Simulation summary

## (010) ScNiB$_{3}$ surface [#63]
the study of adsorption in HSE06 (starting from r2SCAN's structures) results
adsorption energy of H by HSE06: -0.928 eV
adsorption energy of CO by HSE06: -1.58 eV
adsorption energy of H less that of CO by HSE06: 0.65 eV